Simulation summary

NiFe (P4/nmm)
functional: CHGNet 0.3.0 (machine-learned potential)
unit-cell volume: 44.22 Å³
number of formula units Z: 2
volume per atom: 11.05 Å³

MgSnP (R-3m)
functional: r2SCAN+SOC
unit-cell volume (hexagonal axes): 474.4 Å³
number of formula units Z: 6